Calculated properties

According to DFT-r2SCAN, a (0001)-oriented surface of Hf3C2As2 in P-3m1, No. 164 has an electron work function of 5.17 eV. At the r2SCAN+rVV10 level, the (001) surface of Cu5Sn2Te7 in C2 (ending in Te over Cu) shows an electron work function of 5.25 eV.